[DFT (PBEsol)] Nb3B2 [P4/mbm], interstitial N: ΔV on adding one N atom = 7.8 Å³, change in total magnetic moment of the cell on adding one N atom = 0.00 μ_B